Computed values

With r2SCAN, we obtain for Na10O3Br4 [I4/mmm] a volume of 20 Å³/atom.
With vdW-DF-C09, we obtain for Cu3Pt2 [R-3m, rhombohedral] (-2.4% equibiaxial strain in (0001)) a volume of 13 Å³/atom.